Computed values

| formula | symmetry | method | density of electronic states at ε_F [per eV per atom] |
|---|---|---|---|
| TiTaMoRu | F-43m, no. 216 | DFT-r2SCAN | 0.87 |
| ZrSnGe | Cmcm, no. 63 | DFT-r2SCAN | 0.25 |
| CaRh2Ga3 | P6/mmm, no. 191 | DFT-r2SCAN | 0.58 |
| Hf7As2P2 | Imm2, no. 44 | DFT-r2SCAN | 0.52 |